Calculated properties

When As1 Ga3 Te3 (Cm) is calculated with r2SCAN+rVV10, the density of states at the Fermi energy is 0.006 per eV per atom.

We ran r2SCAN on Ti2Ir2Cu2GaAl (P-4m2) and found that its density of states at the Fermi energy is 0.82 per eV per atom.

We ran r2SCAN on Mn2 Pt9 Rh1 (P4/mmm) and found that its density of states at the Fermi energy is 0.97 per eV per atom.

When Ni1 Sc3 Zn8 (R3m) is calculated with r2SCAN, the density of states at the Fermi energy is 0.50 per eV per atom.